Formula, Symmetry, Functional, Remark, Result
Li10Be2O7, P-1, PBE, -, unit-cell volume (19 atoms) 159.4 Å³
CuSnAsSb, R3m, TM, -, "unit-cell volume (hexagonal axes, 12 atoms) 305.2 Å³"
Ga2Ir2AcLi, P-3m1, r2SCAN, -, unit-cell volume 114.8 Å³; number of atoms in the cell 6; volume per atom 19.13 Å³
GaLi2Ca, Fm-3m, r2SCAN, -, unit-cell volume (Z = 4) 315.7 Å³
GaAl2Li3O6, C2/m, r2SCAN+D3(BJ)-ATM, -, unit-cell volume (24 atoms) 196.5 Å³; volume per atom 8.190 Å³
Ga6PAs3Sb2, P-4m2, PBEsol, -, unit-cell volume (12 atoms) 288.7 Å³
In6Y5, Immm, r2SCAN, -, unit-cell volume 605.2 Å³; number of formula units Z 2; volume per atom 27.51 Å³
hcp titanium, -, GFN1-xTB (tight binding), -, unit-cell volume 36.59 Å³; number of atoms in the cell 2
chalcopyrite silver gallium ditelluride, -, PBE, -, unit-cell volume 506.0 Å³; number of formula units Z 4
Al3Zn3Cu3Ni2Co, Cmm2, r2SCAN, -, unit-cell volume (Z = 2) 290.5 Å³
CaAs2S3O, Cm, SevenNet-l3i5 (machine-learned potential), -, unit-cell volume 319.5 Å³; number of atoms in the cell 14
TbSnO3Cl, C2/m, HSE06, -, unit-cell volume 392.6 Å³; number of formula units Z 4
Pd4Y3LaO10, Pm, r2SCAN, -, unit-cell volume 231.5 Å³; number of formula units Z 1
Mo2Ti2NbS10, Cm, rVV10, -, unit-cell volume 572.1 Å³; number of formula units Z 2
lead(II) zirconate (PbZrO3), R-3, r2SCAN, -, unit-cell volume (hexagonal axes) 521.7 Å³; number of formula units Z 6; volume per atom 17.39 Å³
Sr2As5P, Cm, LDA, -, unit-cell volume 369.4 Å³; number of formula units Z 2
C4N4Te, P212121, r2SCAN+rVV10, -, unit-cell volume (36 atoms) 567.4 Å³
V2BaSbO8, P-3, r2SCAN+U, -, unit-cell volume (12 atoms) 185.0 Å³
YScO3, Pnma, SevenNet-0 (machine-learned potential), -, unit-cell volume 251.6 Å³; number of formula units Z 4
B2 AlIr, Pm-3m, HSE06, -, unit-cell volume 26.55 Å³; number of formula units Z 1
AlAuV, Cmcm, r2SCAN, -, unit-cell volume (Z = 4) 190.2 Å³; volume per atom 15.85 Å³
AlMg2AgTe4, I-4, r2SCAN+rVV10, -, unit-cell volume (16 atoms) 509.0 Å³
Ti2Ag, I4/mmm, LDA, -, unit-cell volume (6 atoms) 95.80 Å³
In(NO3)3·5H2O, C2/c, r2SCAN+rVV10, -, unit-cell volume (Z = 4) 1037 Å³
BAlAsSb, R3m, WC, -, "unit-cell volume (hexagonal axes, Z = 3) 246.5 Å³; volume per atom 20.54 Å³"
Ni4Co4V4Tm, I4/mmm, PBE, -, unit-cell volume (26 atoms) 329.7 Å³
ZnMg2Se2S, Cmc21, r2SCAN+rVV10, -, unit-cell volume (Z = 4) 566.9 Å³
Al3Co2Ta, P4/mmm, SevenNet-0 (machine-learned potential), -, unit-cell volume 80.85 Å³; number of atoms in the cell 6
AlAu2Hf, P63/mmc, PBEsol, -, unit-cell volume (Z = 2) 143.4 Å³
Bi2SbAs5Te6, Pm, LDA, doubtful: it relaxed to a cell whose proportions differ from the given one's by over 8%, unit-cell volume 387.3 Å³; number of atoms in the cell 14
Al2Au4TiSc, P4/mmm, LDA, -, unit-cell volume (8 atoms) 130.2 Å³; volume per atom 16.28 Å³
RhCo2Cl8, C2/m, r2SCAN+U+rVV10, -, unit-cell volume 476.7 Å³; number of formula units Z 2